First-principles data

With r2SCAN+U, we obtain for Cu13Mg3Co4Pt3Rh3O26 (R3) a magnetic moment per atom of 0.00 μB/atom.

Calculations on La2Cu4InGa3 (P-4m2) with r²SCAN yield an elastic constant C11 of 154 GPa, an elastic constant C12 of 40.9 GPa, an elastic constant C13 of 71.8 GPa, an elastic constant C33 of 128 GPa, an elastic constant C44 of 38.5 GPa and an elastic constant C66 of 31.1 GPa.

With r2SCAN+U, we obtain for BiCoO(PO4) (P2_1/c) (temperature: 600 K) an a-axis lattice thermal conductivity of 1.4 W/m·K, a lattice contribution to the b-axis thermal conductivity of 1.3 W/m·K and a c-axis lattice thermal conductivity of 1.4 W/m·K.

With r2SCAN+D4+SOC, we obtain for black arsenic (remark: doubtful: the gap is so narrow that the bands may be crossed or inverted) a calculated energy band gap of 0.02 eV. Experiment gives it a band gap of 0.3 eV (black arsenic, direct, bulk).

With HSE, we obtain for Na2Sn3Cl8 (C2/m) a calculated energy band gap of 3.57 eV.

Calculations on potassium metatitanate (K2TiO3) (Cmcm) with strained cells' levels (r2SCAN, without spin-orbit coupling) yield a hole deformation potential of 2.7 eV.

With HSE, we obtain for Na3Er3ZrS8 (R-3m) (remark: 4f levels left out) a calculated minimum vertical gap between the valence and conduction bands of 2.75 eV.

Calculations on CaAgAuIn (F-43m) with r²SCAN yield an abs. cross section per particle volume (small sphere in water, 400–700 nm) of 32 μm²/μm³ and an abs. cross section per particle volume (small sphere in water, 700–1350 nm) of 2.5 μm²/μm³.